Task: estimate the LDA result for FeCu3 (110) (space group #123) (3.6 Å thick).
Answer: net moment 0.74 μB per atom